DFT results

monoclinic Ca1 Cr1 Fe1 La1 O6 (space group Pc, #7) by r²SCAN+U and HSE06 → maximum longitudinal piezoelectric stress coefficient 0.71 C/m2, maximum longitudinal piezoelectric strain constant 3.4 pC/N, maximum shear piezoelectric coefficient d 5.8 pC/N, magnitude of the piezoelectric charge constant under hydrostatic pressure 0.9 pC/N, max. longitudinal piezo voltage constant g 8.0 mV m/N, highest electromechanical coupling constant K² (thickness mode) 0.4 %
triclinic Ag2 Ba1 Se3 Sn1 Te1 (space group P1, #1) by r²SCAN+rVV10 and r²SCAN → maximum longitudinal piezoelectric stress coefficient 0.37 C/m2, maximum longitudinal piezoelectric strain constant 11.5 pC/N, maximum shear piezoelectric coefficient d 28.8 pC/N, magnitude of the piezoelectric charge constant under hydrostatic pressure 6.3 pC/N, max. longitudinal piezo voltage constant g 82.3 mV m/N, highest electromechanical coupling constant K² (thickness mode) 2.3 %
trigonal indium tellurate (space group P321, #150) by r2SCAN → maximum longitudinal piezoelectric stress coefficient 0.16 C/m2, maximum longitudinal piezoelectric strain constant 1.1 pC/N, maximum shear piezoelectric coefficient d 2.5 pC/N, magnitude of the piezoelectric charge constant under hydrostatic pressure 0.0 pC/N, max. longitudinal piezo voltage constant g 11.0 mV m/N, highest electromechanical coupling constant K² (thickness mode) 0.1 %
InGaN2 (space group Pmc21) by r2SCAN → maximum longitudinal piezoelectric stress coefficient 1.01 C/m2, maximum longitudinal piezoelectric strain constant 4.9 pC/N, maximum shear piezoelectric coefficient d 7.2 pC/N, magnitude of the piezoelectric charge constant under hydrostatic pressure 0.1 pC/N, max. longitudinal piezo voltage constant g 41.9 mV m/N, highest electromechanical coupling constant K² (thickness mode) 2.9 %
hexagonal zirconium diselenide (space group P6_3mc, #186) by r²SCAN+rVV10 and r²SCAN → maximum longitudinal piezoelectric stress coefficient 0.06 C/m2, maximum longitudinal piezoelectric strain constant 3.5 pC/N, maximum shear piezoelectric coefficient d 10.1 pC/N, magnitude of the piezoelectric charge constant under hydrostatic pressure 2.2 pC/N, max. longitudinal piezo voltage constant g 29.8 mV m/N, highest electromechanical coupling constant K² (thickness mode) 0.2 %
orthorhombic Co2 Mg1 Mn2 O8 (space group Imm2, #44) by r²SCAN+U and HSE06 → maximum longitudinal piezoelectric stress coefficient 0.33 C/m2, maximum longitudinal piezoelectric strain constant 1.8 pC/N, maximum shear piezoelectric coefficient d 3.4 pC/N, magnitude of the piezoelectric charge constant under hydrostatic pressure 0.2 pC/N, max. longitudinal piezo voltage constant g 21.1 mV m/N, highest electromechanical coupling constant K² (thickness mode) 0.4 %
tetragonal La2 Se4 Sr1 (space group I-42d, #122) by r²SCAN+rVV10 and r²SCAN → maximum longitudinal piezoelectric stress coefficient 0.31 C/m2, maximum longitudinal piezoelectric strain constant 5.4 pC/N, maximum shear piezoelectric coefficient d 9.7 pC/N, magnitude of the piezoelectric charge constant under hydrostatic pressure 0.0 pC/N, max. longitudinal piezo voltage constant g 32.1 mV m/N, highest electromechanical coupling constant K² (thickness mode) 0.6 %
Zn3BeTe4 (space group I-42m) by r²SCAN+rVV10 and r²SCAN → maximum longitudinal piezoelectric stress coefficient 0.09 C/m2, maximum longitudinal piezoelectric strain constant 1.1 pC/N, maximum shear piezoelectric coefficient d 2.2 pC/N, magnitude of the piezoelectric charge constant under hydrostatic pressure 0.0 pC/N, max. longitudinal piezo voltage constant g 12.9 mV m/N, highest electromechanical coupling constant K² (thickness mode) 0.1 %
ScAuGe (space group F-43m) by r2SCAN → maximum longitudinal piezoelectric stress coefficient 0.60 C/m2, maximum longitudinal piezoelectric strain constant 4.8 pC/N, maximum shear piezoelectric coefficient d 8.4 pC/N, magnitude of the piezoelectric charge constant under hydrostatic pressure 0.0 pC/N, max. longitudinal piezo voltage constant g 25.9 mV m/N, highest electromechanical coupling constant K² (thickness mode) 1.0 %
orthorhombic B2 Cs1 Nb1 O6 (space group Pmn2_1, #31) by r2SCAN → maximum longitudinal piezoelectric stress coefficient 0.50 C/m2, maximum longitudinal piezoelectric strain constant 6.0 pC/N, maximum shear piezoelectric coefficient d 13.9 pC/N, max. longitudinal piezo voltage constant g 72.0 mV m/N, maximum clamped-film piezoelectric constant e31,f 0.84 C/m2, maximum harvesting FOM (e31,f)²/(ε_0ε_r) 7.4 GPa
triclinic Nb2 O11 Sr6 (space group P1, #1) by r2SCAN → maximum longitudinal piezoelectric stress coefficient 0.18 C/m2, maximum longitudinal piezoelectric strain constant 2.0 pC/N, maximum shear piezoelectric coefficient d 4.3 pC/N, magnitude of the piezoelectric charge constant under hydrostatic pressure 0.2 pC/N, max. longitudinal piezo voltage constant g 13.4 mV m/N, highest electromechanical coupling constant K² (thickness mode) 0.1 %
Mg2SnSiP4 (space group I-4) by r2SCAN → maximum longitudinal piezoelectric stress coefficient 0.19 C/m2, maximum longitudinal piezoelectric strain constant 2.1 pC/N, maximum shear piezoelectric coefficient d 4.8 pC/N, magnitude of the piezoelectric charge constant under hydrostatic pressure 0.0 pC/N, max. longitudinal piezo voltage constant g 22.9 mV m/N, highest electromechanical coupling constant K² (thickness mode) 0.3 %
triclinic Ba1 I4 O12 Pd1 (space group P1, #1) by r2SCAN → maximum longitudinal piezoelectric stress coefficient 1.92 C/m2, maximum longitudinal piezoelectric strain constant 49.5 pC/N, maximum shear piezoelectric coefficient d 61.2 pC/N, magnitude of the piezoelectric charge constant under hydrostatic pressure 36.8 pC/N, max. longitudinal piezo voltage constant g 301 mV m/N, highest electromechanical coupling constant K² (thickness mode) 47.6 %
Ba3YFe2O9 (space group P3m1) by r²SCAN+U and HSE06 → maximum longitudinal piezoelectric stress coefficient 0.41 C/m2, maximum longitudinal piezoelectric strain constant 2.3 pC/N, maximum shear piezoelectric coefficient d 3.5 pC/N, magnitude of the piezoelectric charge constant under hydrostatic pressure 3.5 pC/N, max. longitudinal piezo voltage constant g 10.5 mV m/N, highest electromechanical coupling constant K² (thickness mode) 0.4 %
monoclinic Cu2 Ge1 S2 Te2 Zn1 (space group C2, #5) by r2SCAN → maximum longitudinal piezoelectric stress coefficient 0.13 C/m2, maximum longitudinal piezoelectric strain constant 1.6 pC/N, maximum shear piezoelectric coefficient d 3.6 pC/N, magnitude of the piezoelectric charge constant under hydrostatic pressure 0.5 pC/N, max. longitudinal piezo voltage constant g 12.9 mV m/N, highest electromechanical coupling constant K² (thickness mode) 0.1 %
chalcopyrite cadmium tin phosphide (space group I-42d, #122) by r²SCAN+rVV10 and r²SCAN → maximum longitudinal piezoelectric stress coefficient 0.12 C/m2, maximum longitudinal piezoelectric strain constant 1.4 pC/N, maximum shear piezoelectric coefficient d 2.9 pC/N, magnitude of the piezoelectric charge constant under hydrostatic pressure 0.0 pC/N, max. longitudinal piezo voltage constant g 11.6 mV m/N, highest electromechanical coupling constant K² (thickness mode) 0.1 %